First-principles data

Within DFT (r2SCAN), VNiB [Pnma] is found to have a unit cell volume of 112.9 Å³, a number of atoms in the cell of 12 and a volume per atom of 9.410 Å³.